trigonal BaSr$_2$Bi$_2$ [P$\bar{3}$m1, trigonal] / DFT (PBE) / unit cell volume: 226.0 Å³ / number of formula units Z: 1 / volume per atom: 45.20 Å³
cubic Rb$_2$SbCl$_6$ [Fm$\bar{3}$m, cubic] / DFT (PBEsol) / unit cell volume (36 atoms): 1034 Å³ / volume per atom: 28.73 Å³
triclinic C$_9$H$_{10}$N$_4$O$_3$ [P$\bar{1}$, triclinic] / r2SCAN+rVV10 / unit cell volume: 490.9 Å³ / number of atoms in the cell: 52
Ti2Au4Cd3 [P-3m1] / SOGGA / unit cell volume: 156.9 Å³ / number of atoms in the cell: 9
rutile tantalum dioxide / PET-OMat-S (machine-learned potential) / unit cell volume (6 atoms): 71.69 Å³
monoclinic Ge$_2$S$_3$ [C2/m, monoclinic] / DFT-LDA / unit cell volume (10 atoms): 180.5 Å³ / volume per atom: 18.05 Å³
TiTa3V2C [Fd-3m] / r2SCAN meta-GGA / unit cell volume (Z = 16): 1640 Å³
hexagonal CsBrClF [P6$_3$mc, hexagonal] / r2SCAN meta-GGA / unit cell volume: 308.0 Å³ / number of atoms in the cell: 8 / volume per atom: 38.50 Å³